Simulation summary

| crystal | space group | theory | remark | result |
|---|---|---|---|---|
| Zr2Nb | I4/mmm | LAK | - | cell volume (6 atoms) 135.7 Å³ |
| B$_{2}$Li$_{3}$Mg$_{2}$Sc$_{2}$ | No. 187 | DFT (r2SCAN) | - | volume of the unit cell 164.2 Å³; number of atoms in the cell 9 |
| CMgYZr$_{2}$ | No. 123 | PET-OMAD-S (machine-learned potential) | - | unit cell volume 101.4 Å³; number of atoms in the cell 5; volume per atom 20.27 Å³ |
| CoGeIrSi | No. 31 | DFT-PBE | doubtful: it relaxed to a cell whose proportions differ from the given one's by over 8% | unit cell volume (Z = 2) 112.5 Å³ |
| Ca$_{15}$Ge$_{8}$O$_{32}$Si | No. 1 | DFT (r2SCAN) | - | unit-cell volume (Z = 1) 805.8 Å³ |
| ordered Cd$_{0.75}$Zn$_{0.25}$S | No. 156 | Stillinger-Weber (force field) | - | unit cell volume (8 atoms) 187.4 Å³ |
| Ga$_{2}$Na$_{2}$S$_{2}$SeTe | No. 6 | PBEsol0 | - | volume of the unit cell 214.4 Å³; number of formula units Z 1 |
| AgBi3Te4 | I4/mmm | r2SCAN+D3(BJ)-ATM | - | unit cell volume (16 atoms) 502.8 Å³; volume per atom 31.42 Å³ |
| Bi$_{2}$CdS$_{4}$ | No. 12 | r2SCAN+rVV10 | - | cell volume V 682.6 Å³; number of atoms in the cell 28 |
| F$_{5}$PW | No. 2 | DFT (r2SCAN) | - | cell volume V (14 atoms) 242.5 Å³ |
| BGa$_{3}$N$_{4}$ | No. 31 | DFT (r2SCAN) | - | unit cell volume (16 atoms) 156.0 Å³; volume per atom 9.750 Å³ |
| HfN$_{6}$Nb$_{2}$V$_{3}$ | No. 156 | DFT-PBE | - | cell volume 118.4 Å³; number of formula units Z 1 |
| rhombohedral BaTiO3 | R3m | hybrid DFT (HSE06) | - | cell volume (hexagonal axes) 193.8 Å³; number of formula units Z 3 |
| PdPtRu$_{6}$ | No. 225 | PET-OMat-S (machine-learned potential) | - | cell volume V (32 atoms) 451.9 Å³ |
| chalcopyrite CuGaSe$_{2}$ | - | DFT (r2SCAN) | - | cell volume 349.0 Å³; number of formula units Z 4; volume per atom 21.81 Å³ |
| MoMnIr6 | P-6m2 | MACE-MPA-0 (machine-learned potential) | not the ground state | unit cell volume (Z = 1) 114.2 Å³ |
| Ag$_{2}$NbP$_{2}$S$_{8}$ | No. 62 | DFT-PBE | - | unit cell volume (104 atoms) 2317 Å³ |
| Mg3BiAs2P | P3m1 | r2SCAN+rVV10 | - | unit-cell volume 1721 Å³; number of formula units Z 11 |
| C$_{3}$H$_{2}$KN$_{5}$O$_{5}$ | No. 14 | r2SCAN+rVV10 | - | conventional cell volume 709.8 Å³; number of formula units Z 4 |
| AgAl$_{3}$Ga$_{2}$ | No. 12 | DFT (r2SCAN) | - | unit cell volume 394.9 Å³; number of formula units Z 4 |
| IrNiO$_{8}$Sr$_{4}$ | No. 65 | PBE+U | - | unit cell volume (Z = 2) 397.9 Å³ |
| In$_{3}$Pd$_{2}$PtZr$_{3}$ | No. 189 | DFT-PBEsol | - | unit cell volume (9 atoms) 171.7 Å³; volume per atom 19.08 Å³ |
| Ca$_{2}$H$_{9}$LiNi$_{3}$ | No. 164 | DFT-PBEsol | - | volume of the conventional unit cell (15 atoms) 118.5 Å³; volume per atom 7.900 Å³ |
| B2NP | Cmm2 | PBE+D3(BJ) | - | unit cell volume (8 atoms) 100.6 Å³ |